Task: estimate the vdW-DF-C09 result for CoC₂N₂S₂ [P1̄].
Answer: total spin moment 0.00 μB/formula unit

Task: estimate the HISS result for inverse Heusler CoFe₂Si.
Answer: total spin moment 6.07 μB/formula unit

Task: estimate the DFT-PBEsol result for Mn5Fe5B4Si2 [Cm] (remark: another spin order may be lower).
Answer: magnetic moment per formula unit 16.69 μB

Task: estimate the DFT-r2SCAN result for Hf2TiPd2Cu2As4 [Pm].
Answer: total magnetic moment 0.00 μB per formula unit

Q: What does DFT-r2SCAN give for CuPt₂Li [R3m]?
A: The magnetic moment is 0.00 μB per formula unit.

Q: What does DFT-r2SCAN give for TaMnN [P4/nmm]?
A: The magnetic moment is 0.00 μB/formula unit.

Q: What does r2SCAN+rVV10 give for Ca2PbSiO4I2 [P-1]?
A: The total magnetic moment per formula unit is 0.00 μ_B.

Q: What does DFT-r2SCAN give for NiFeP [P4/nmm]?
A: The total magnetic moment per formula unit is 1.18 μB.